DFT results

HSE06 with r2SCAN's spin-orbit shift predicts that the ZrSe2/WSeS vdW heterojunction has a theoretical band gap of WSeS of 1.90 eV and a theoretical band gap of ZrSe2 of 1.08 eV.
HSE06 with r2SCAN's spin-orbit shift gives the MoSe2/GeH vdW heterojunction a theoretical band gap of GeH of 1.952 eV and a theoretical band gap of MoSe2 of 1.795 eV.
HSE06 with r2SCAN's spin-orbit shift gives the HfSeS/BiOBr vdW heterojunction a theoretical band gap of BiOBr of 3.08 eV and a theoretical band gap of HfSeS of 1.41 eV.
HSE06 with r2SCAN's spin-orbit shift gives the GaS/TeO2 vdW heterojunction a theoretical band gap of TeO2 of 3.67 eV and a theoretical band gap of GaS of 3.30 eV.
HSE06 with r2SCAN's spin-orbit shift gives the MoO3/PbI2 vdW heterojunction (remark: unreliable, as it has next to no gap) a theoretical band gap of PbI2 of 2.54 eV and a theoretical band gap of MoO3 of 3.04 eV.
HSE06 with r2SCAN's spin-orbit shift predicts that the InSe/PtS2 vdW heterojunction has a theoretical band gap of PtS2 of 2.62 eV and a theoretical band gap of InSe of 2.39 eV.
HSE06 with r2SCAN's spin-orbit shift gives the WS2/WSeS vdW heterojunction a theoretical band gap of WSeS of 1.90 eV and a theoretical band gap of WS2 of 2.04 eV.
HSE06 with r2SCAN's spin-orbit shift predicts that the In2Se3-oct/CdI2 vdW heterojunction has a theoretical band gap of CdI2 of 3.116 eV and a theoretical band gap of In2Se3-oct of 1.504 eV.
HSE06 with r2SCAN's spin-orbit shift gives the InOCl/ZrSe2 vdW heterojunction a theoretical band gap of ZrSe2 of 1.08 eV and a theoretical band gap of InOCl of 4.25 eV.